First-principles data

Within r2SCAN, ordered LaRh2Ga1.5Al0.5 [P-4m2, #115] is found to have a mean Bader basin volume V_Bader of La of 21.2 Å³, a mean Bader basin volume V_Bader of Rh of 22.9 Å³, a mean Bader basin volume V_Bader of Ga of 15.0 Å³ and a mean Bader basin volume V_Bader of Al of 9.1 Å³.
Li3AmO4 [I4/mmm, #139] was studied in r2SCAN, where its atomic volume equals 10 Å3/atom.